crystal; space group; system; functional; remark; result; observed
AgAuSn2; P4/mmm; -; WC; -; E_f 0.0 eV atom⁻¹; -
SiSe2; P-3m1; -; rVV10; -; computed band gap E_g 0.3 eV; SiSe2 (phase not stated): band gap = 2.4 eV
MnCo4; I4/m; -; r²SCAN; -; "C_abs/V of a small sphere in water (400–700 nm) 15 μm²/μm³; C_abs/V of a small sphere in water (700–1350 nm) 4.8 μm²/μm³"; -
amorphous Sb28Ge13Ga6Te53; -; -; r2SCAN with HSE06's shift; a learned potential made the glass; n (λ = 1550 nm) 5.016; -
TaVCo; Amm2; -; r²SCAN; -; "plasma frequency ω_p 1.50 eV; square root of the mean-square Fermi velocity 1.19 ×10⁵ m/s; bulk resistivity × electron mean free path 28.0 ×10⁻¹⁶ Ω m²; ħω_p,min 1.35 eV; maximum plasma energy ħω_p 1.73 eV; best-axis ρλ 21.9 ×10⁻¹⁶ Ω m²"; -
Bi2In2Se5; P-3m1; holes; HSE06 + SOC; -; "S at carrier concentration 1e+18 cm⁻³ and T = 900 K 8 uV/K; S at carrier concentration 1e+19 cm⁻³ and T = 900 K 9 uV/K; S at carrier concentration 1e+20 cm⁻³ and T = 900 K 12 uV/K; S at carrier concentration 1e+21 cm⁻³ and T = 900 K 26 uV/K"; -
In4SnTe3; I4/mcm; 119Sn Mössbauer spectrum; r2SCAN+rVV10; -; "Sn isomer shift relative to CaSnO3 or SnO2 3.54 mm/s; EFG asymmetry parameter η at the Sn site 0.00"; -
SrMoF7; P21; -; r2SCAN+U and HSE06; -; "strongest IR peak position 519 cm⁻¹; intensity of the strongest IR band 665 km/mol; total intensity of the IR-active modes 2759 km/mol; highest polar LO phonon frequency 682 cm⁻¹"; -